Simulation summary

Q: What does r2SCAN with HSE06 band edges give for Pr on Zr's site in Zr3N4 [Pnma] (site 4c at 0.23 0.25 0.85) (remark: 4f levels left out)?
A: The (0/-) charge transition level above the VBM is 0.00 eV and the (0/-) charge transition level below the CBM is 1.98 eV.

Task: estimate the r2SCAN+rVV10 result for the (120) facet of Cd$_3$BeS$_4$ [Pmn2$_1$].
Answer: surface energy per unit area 0.59 J m-2

Task: estimate the HSE06 + SOC result for Bi$_2$OS$_2$ [P4/nmm].
Answer: Seebeck coefficient along a at zero doping and T = 300 K -146 μV/K, Seebeck coefficient along a at zero doping and T = 600 K -74 μV/K and Seebeck coefficient along a at zero doping and T = 900 K -56 μV/K

Q: What does DFT-r2SCAN give for SrSbO$_2$Cl [Cmcm]?
A: The V$_{zz}$(Cl) is -0.83 ×10²¹ V/m², the electric field gradient asymmetry η at the chlorine nucleus is 0.21, the magnitude of the Cl quadrupole coupling constant is 1.65 MHz and the highest pure quadrupole resonance frequency of chlorine is 0.829 MHz.

Task: estimate the r2SCAN+rVV10 shifted to the HSE06 gap result for Rb2PtTeSe [Imm2].
Answer: refractive index for 589 nm light polarised parallel to the a-axis 3.17, index of refraction along b at a wavelength of 589 nm 2.14 and n$_c$(589 nm) 2.69

Task: estimate the r2SCAN with HSE06 band edges result for Nd vacancy in LiTlNd2Mo4O16 [C2/c] (remark: further charges may be stable).
Answer: number of unpaired non-4f electrons (q = -2) 1 and number of unpaired non-4f electrons (q = -3) 0.00

Q: What does DFT-r2SCAN give for Zn$_2$MoO$_4$(TeO$_3$) [P2$_1$]?
A: The density-of-states mass of conduction electrons is 2.6 m_e, the effective density of states at the conduction band edge at room temperature is 1.1e+20 cm⁻³, the energy separation to the next conduction band is 0.03 eV, the hole effective mass is 7.4 m_e, the valence-band density-of-states effective mass is 10 m_e and the effective density of states at the valence band edge at room temperature is 8e+20 cm⁻³.

Task: estimate the DFT-PBEsol result for CoPt$_2$ [I4/mmm].
Answer: mean density of states in a window of roughly ±0.4 eV centred on E$_F$ 1.058 states/eV per atom, degree of spin polarisation around E$_F$ -38.26 % and largest on-site spin moment 1.935 μ_B

Task: estimate the DFT-r2SCAN result for YbAl3(BO3)4 [R32].
Answer: depth of the opposite-spin valence-band top below the VBM 0.04 eV

Task: estimate the DFT-HSE06 result for CrRuIrGa [R3m] (-1% strain applied along the [1$\bar{1}$00] axis).
Answer: net magnetic moment μ 0.00 μB per atom

Q: What does r2SCAN+U give for K3Ca2UO6 [C2/m] (at 300 K)?
A: The lattice thermal conductivity is 4.4 W/m-K, the lattice thermal conductivity without isotope scattering is 4.4 W/m-K, the lattice thermal conductivity of a polycrystal with 100 nm grains is 3.1 W/m-K, the lattice thermal diffusivity α$_L$ is 2.0 mm²/s, the C$_V$ per unit volume is 2.21 MJ/(m³ K) and the heat-capacity-weighted phonon–phonon linewidth in per cent of frequency is 1.9.

Q: What does DFT-r2SCAN give for MgMn6GaGe5 [Cm] (remark: metallic, and in good metals electrons carry most of the heat)?
A: The Pugh ratio (K/G) is 1.30, the speed of sound (longitudinal) is 4.89 km s⁻¹, the shear-wave speed c$_s$ is 3.02 km s⁻¹, the mean sound velocity v$_m$ is 3.33 km s⁻¹, the Debye temperature θ$_D$ is 401 K and the lower limit of lattice thermal conductivity is 1.0 W/m-K.